compound & space group & functional & result \\
\hline
Sc8InS4 & I4/m & r2SCAN & resistivity ρa at T = 300 K 87 μΩ·cm; ρ (I ∥ c) at 300 K 31 μΩ·cm \\
LiYCu2P2 & P-3m1 & r2SCAN & resistivity ρa at T = 300 K 40 μΩ·cm; ρ (I ∥ c) at 300 K 41 μΩ·cm \\
Ti6CN & P-31c & r2SCAN & resistivity ρa at T = 300 K 230 μΩ·cm; ρ (I ∥ c) at 300 K 270 μΩ·cm \\
GdNiIn & P-62m & PBEsol & resistivity ρa at T = 300 K 68 μΩ·cm; ρ (I ∥ c) at 300 K 32 μΩ·cm \\
SmPtAl & Pnma & r2SCAN & resistivity ρa at T = 300 K 46 μΩ·cm; b-axis resistivity at 300 K 42 μΩ·cm; ρ (I ∥ c) at 300 K 84 μΩ·cm \\
Ca2IrPdZn & Imm2 & r2SCAN & resistivity ρa at T = 300 K 12 μΩ·cm; b-axis resistivity at 300 K 19 μΩ·cm; ρ (I ∥ c) at 300 K 12 μΩ·cm \\